DFT results

| Formula | Symmetry | Theory | Harmonic vibrational heat capacity at 298 K calculated with r2SCAN [J/(mol K)] |
|---|---|---|---|
| Sr3CuGe2 | Pnma, no. 62 | r²SCAN+rVV10, harmonic, at constant volume | 145.8 |